With DFT-r2SCAN, we obtain for Y3ZnGa2 in I4/mmm (I4/mmm order with 67% unlike pairs) a density of 5.778 g/cm³, a mean distance to the nearest neighbour of 3.077 Å, a lattice constant a of 5.026 Å and a lattice constant c of 21.46 Å.

With DFT-r2SCAN, we obtain for ScNiZn in Cmcm a density of 6.13 g/cm³, an energy above competing phases of -15 meV/atom, a cohesive energy of 3.86 eV/atom and a states at Fermi level of 0.57 per eV per atom.

Calculations on Be$_2$PH in R$\bar{3}$m, no. 166 with r2SCAN+rVV10 yield a density of 1.73 g/cm³, an energy above competing phases of 118 meV/atom and a cohesive energy of 3.54 eV/atom.

Calculations on non-crystalline Se$_{0.55}$Sb$_{0.27}$As$_{0.18}$ with r2SCAN+rVV10 (remark: a learned potential made the glass) yield a density of 5.04 g/cm³.

With r2SCAN+rVV10, we obtain for non-crystalline silicon aluminum oxynitride (Si$_{0.51}$Al$_{0.49}$O$_{1.457}$N$_{0.199}$) (remark: a learned potential made the glass) a density of 2.72 g/cm³.

With DFT-r2SCAN, we obtain for V6WCr in Cmmm a density of 8.36 g/cm³.

With r2SCAN+rVV10, we obtain for non-crystalline Se$_{0.93}$Sn$_{0.07}$ (remark: a learned potential made the glass) a density of 4.36 g/cm³.

With DFT-r2SCAN, we obtain for Zn6Ge5SiAs12 in C2 a density of 5.21 g/cm³, an energy above competing phases of 0 meV/atom and a cohesive energy of 3.04 eV/atom.

Calculations on Ga$_4$O$_3$ in C2/m, no. 12 with DFT-r2SCAN yield a density of 5.86 g/cm³, an energy above competing phases of 89 meV/atom, a cohesive energy of 4.27 eV/atom and a states at Fermi level of 0.11 per eV per atom.

With r2SCAN+rVV10, we obtain for TeSe$_2$ in R$\bar{3}$m, no. 166 a density of 5.63 g/cm³, an energy above competing phases of 17 meV/atom and a cohesive energy of 2.62 eV/atom.

With DFT-r2SCAN, we obtain for α-MoSi$_2$ in I4/mmm, no. 139 a density of 6.30 g/cm³, an energy above competing phases of -149 meV/atom, a cohesive energy of 5.46 eV/atom and a states at Fermi level of 0.07 per eV per atom. When it is measured, the density is 6.24 g/cm³ (tetragonal, X-ray density).

With r2SCAN+rVV10, we obtain for amorphous Si89Ca11 oxynitride with 52% N (remark: a learned potential made the glass) a density of 2.82 g/cm³.

Calculations on Al$_2$WN$_4$ in I$\bar{4}$2d, no. 122 with DFT-r2SCAN yield a density of 5.86 g/cm³, an energy above competing phases of 107 meV/atom and a cohesive energy of 5.93 eV/atom.

With DFT-r2SCAN, we obtain for In$_4$Ga$_2$N$_5$As in P3m1, no. 156 a density of 6.504 g/cm³, a mean distance to the nearest neighbour of 2.122 Å, a lattice constant a of 3.491 Å, a lattice constant c of 17.99 Å and a mean distance from the N site to its 4 nearest neighbours of 2.124 Å.

With DFT-r2SCAN, we obtain for PbBiO(AsO$_4$) in C2/m, no. 12 a density of 7.87 g/cm³.

Calculations on bcc In with DFT-PBEsol yield a density of 7.410 g/cm³, a mean distance to the nearest neighbour of 3.221 Å, a lattice constant a of 3.720 Å and a mean distance from In to its 8 nearest neighbours of 3.221 Å. As measured, In (A6, I4/mmm) has a density of 7.31 g/cm³ (298 K).